Calculated properties

formula, space group, method, wavelength at the reflectance minimum [nm], reflectance at the dip [%]
Sc4Sn3, No. 220, DFT (r2SCAN), 740, 50
WRhP2, No. 194, DFT (r2SCAN), 560, 46